{"compound": "Mn3PaO6", "space_group": "P1, No. 1", "method": "HSE06", "computed VBM–CBM gap [eV]": 2.52}
{"compound": "(0 1 1)-oriented β-bismuth niobate surface", "system": "top layer O, then O and O", "method": "r²SCAN", "specific surface energy [J/m^2]": 0.86}